compound & space group & method & remark & result \\
\hline
Ge3Si3N8 & Imm2 & PET-OMAD-S (machine-learned potential) & - & unit cell volume (28 atoms) 254.8 Å³ \\
Ra₂ScInO₅ & Ima2 & r²SCAN & - & volume of the unit cell 621.7 Å³; number of formula units Z 4 \\
Be₂HgZn₃Te₆ & P3m1 & MACE-MPA-0 (machine-learned potential) & - & unit cell volume 342.0 Å³; number of formula units Z 1; volume per atom 28.50 Å³ \\
Ba4Zr2SnPbO12 & I4/mmm & GGA-PBE & - & conventional cell volume 613.7 Å³; number of formula units Z 2 \\
ZrRuAg₂ & I4/mmm & r²SCAN & - & unit-cell volume (Z = 2) 135.3 Å³ \\
Fr₂NaScBr₆ & Fm3̄m & r2SCAN+rVV10 & - & unit cell volume 1345 Å³; number of atoms in the cell 40 \\
MgHfFe₄ & F4̄3m & HISS & doubtful & unit-cell volume (Z = 4) 375.8 Å³ \\
Cs₂Ag₂TiTe₄ & C222 & r²SCAN & - & volume of the conventional unit cell 657.4 Å³; number of formula units Z 2 \\
Sc4Sb2Se9 & Cm & rev-vdW-DF2 & - & unit-cell volume (30 atoms) 750.8 Å³ \\
ScMg₂Ir₂ & I4/mmm & r²SCAN & - & conventional cell volume 165.4 Å³; number of atoms in the cell 10 \\
LuPd2Sn & Fm-3m & OFR2 & - & conventional cell volume (16 atoms) 291.1 Å³ \\
Mg₄NiCu₂ & R3̄m & SevenNet-l3i5 (machine-learned potential) & - & unit cell volume (hexagonal axes) 359.4 Å³; number of formula units Z 3 \\
Ca₅Rh₆Ge₆ & Im3̄m & r²SCAN & - & unit cell volume (Z = 2) 648.7 Å³ \\
YSc₂InN₄ & I4̄m2 & GGA-PBE & - & unit cell volume 205.8 Å³; number of atoms in the cell 16; volume per atom 12.86 Å³ \\
Ni2PdSi2 & P4/mbm & r2SCAN+rVV10 & - & volume of the conventional unit cell 118.0 Å³; number of formula units Z 2 \\
TiMo₅ & C2/m & SOGGA11 & - & unit cell volume 187.2 Å³; number of atoms in the cell 12 \\